First-principles data

orthorhombic CsAlSiO4 in Pna21 by MACE-MPA-0 (machine-learned potential) => volume of the conventional unit cell (28 atoms) 479.3 Å³
Sr2Zn2In2Cd3Ga in C2 by r²SCAN+rVV10 => cell volume 479.8 Å³, number of formula units Z 2
cubic V3CO3 in Pm-3m by PBE => unit cell volume 66.15 Å³, number of atoms in the cell 7
rhombohedral Ti4NbN5 (titanium niobium nitride) in R-3m by MACE-MPA-0 (machine-learned potential) => conventional cell volume (hexagonal axes) 293.7 Å³, number of atoms in the cell 30
tetragonal LaOs2In2B (lanthanum osmium indium boride) in P4/mmm by r²SCAN => volume of the conventional unit cell (6 atoms) 112.9 Å³
monoclinic AcMoN3 (actinium molybdenum nitride) in C2/c by r²SCAN => volume of the unit cell 696.4 Å³, number of atoms in the cell 40
triclinic CuNb2O6 (copper niobate) in P-1 by MACE-MPA-0 (machine-learned potential) (remark: not the ground state) => unit cell volume 117.4 Å³, number of formula units Z 1
orthorhombic V2RuIr5 intermetallic in Pbam by r²SCAN => unit cell volume (16 atoms) 220.0 Å³
Cd4HgS5 in R3m by Stillinger-Weber (force field) => unit-cell volume (hexagonal axes) 746.8 Å³, number of formula units Z 3
SrMn(BO3)2 in R-3 by r²SCAN+U => unit cell volume (hexagonal axes, 30 atoms) 326.1 Å³, volume per atom 10.87 Å³
hexagonal Zr4GaSnC2 (zirconium gallium tin carbide) in P-6m2 by PET-OMAD-S (machine-learned potential) => unit cell volume 136.5 Å³, number of atoms in the cell 8
rhombohedral UPuO4 (uranium plutonium oxide) in R-3m by r²SCAN+U => unit cell volume (hexagonal axes, 18 atoms) 240.7 Å³
triclinic Zn4S2SeTe in P1 by PBE => unit cell volume 185.3 Å³, number of formula units Z 1
tetragonal ZrCu2Ge2 (zirconium copper germanide) in I4/mmm by r²SCAN+SOC => volume of the conventional unit cell (Z = 2) 154.1 Å³
monoclinic CaThAs2S2 in Pm by PBE => volume of the conventional unit cell 137.5 Å³, number of atoms in the cell 6
tetragonal RbBaMn4As4 (rubidium barium manganese arsenide) in P4/mmm by r²SCAN => unit cell volume 240.3 Å³, number of atoms in the cell 10, volume per atom 24.03 Å³